Calculated properties

We ran r²SCAN with HSE06 band edges on the Cl_S defect in HgBeS₂ (No. 33) (4a site (0.11, 0.16, 0.6), most favorable growth conditions for the defect) (remark: further charges may be stable) and found that its defect formation energy E^f for a mid-gap Fermi level is 0.45 eV.
When HfZrPtS₆ (No. 156) is calculated with LDA (remark: doubtful: it includes the strain energy of another functional's geometry), the formation energy from the elements is -1.30 eV atom⁻¹.
We ran r²SCAN+U on double perovskite Ba₂NiMoO₆ (No. 225) and found that its mean Bader basin volume V_Bader of Ba is 20.8 Å³, its mean Bader basin volume V_Bader of Ni is 8.9 Å³, its mean Bader basin volume V_Bader of Mo is 8.3 Å³ and its mean Bader basin volume V_Bader of O is 12.1 Å³.
When Sr2MgBr6 (P21/c) is calculated with r²SCAN+rVV10 shifted to the HSE06 gap, the long-wavelength index of refraction is 1.86, the high-frequency dielectric constant ε∞ is 3.45, the refractive index at 589 nm is 1.89, the optical birefringence (λ → ∞) is 0.013, the optical anisotropy Δn (589 nm) is 0.013 and the νd is 35.